Calculated properties

r2SCAN+rVV10 gives In2HgSe3 (C2/m) a cell volume of 749.3 Å³ and a number of atoms in the cell of 24.
LDA predicts that InFeMnV (F-43m) has a unit cell volume (Z = 4) of 201.7 Å³ and a volume per atom of 12.60 Å³.